Within a learned potential, Reuss's bound at 300 K, on a structure that the potential relaxed and DFT didn't, Sr6Mg23Pb [Fm-3m] is found to have a Reuss bulk modulus at room temperature from a machine-learning interatomic potential of 27.4 GPa.